formula & symmetry & functional & remark & result \\
\hline
Cr1 Fe1 Na1 O4 & P4$_3$22, tetragonal & PBE+U & another spin order may be lower & net magnetic moment 3.00 μB per formula unit \\
ZnWO4 & P2/c & DFT (PBE) & - & total spin moment per formula unit 0.00 μB \\
Ba4 Ga6 O12 Te1 & I$\bar{4}$3m, cubic & DFT (r2SCAN) & - & magnetic moment 0.00 μB/formula unit \\
Ba2 Nb1 O6 Ru1 & Fm$\bar{3}$m, cubic & SCAN & - & magnetic moment 0.00 μB/formula unit \\
O4 Sr2 Zr1 & P4$_2$/ncm, tetragonal & DFT (r2SCAN) & - & net moment 0.00 μB/formula unit \\
Na6TiSi2O9 & Cmc21 & DFT (r2SCAN) & - & magnetic moment 0.00 μB per formula unit \\
Cu1 O8 P2 Sr2 & C2/m, monoclinic & DFT (r2SCAN) & doubtful: two programs disagree under PBEsol; other calculations of this phase find no net moment & magnetic moment per formula unit 1.00 μB \\
B2 MgAu & Pm-3m & DFT (r2SCAN) & - & magnetic moment 0.00 μB per formula unit \\
Co1 In1 Ni2 & I$\bar{4}$m2, tetragonal & AM05 & another spin order may be lower & net moment per formula unit 1.93 μB \\
pentaniobium trisilicide (Nb$_5$Si$_3$) & I4/mcm, tetragonal & DFT (PBEsol) & - & magnetic moment per formula unit 0.00 μB \\
GdPdHg & P-62m & DFT (PBE) & - & net moment 0.00 μB/formula unit \\
K1 Nb1 S2 & P6$_3$/mmc, hexagonal & r2SCAN+rVV10 & - & total spin moment 0.00 μB per formula unit \\
Na3 O8 V4 & Pmm2, orthorhombic & DFT (r2SCAN) & - & total magnetization per formula unit 7.00 μ_B \\
silver nickelate (AgNiO$_2$) & C2/m, monoclinic & DFT (r2SCAN) & - & magnetic moment 1.0 μB per formula unit \\
Se4 Sn1 Zr1 & P2/m, monoclinic & r2SCAN+rVV10 & - & total magnetization per formula unit 0.00 μ_B \\
Ba3 Co1 O4 & C2/c, monoclinic & r2SCAN+U & - & magnetic moment 3.00 μB/formula unit \\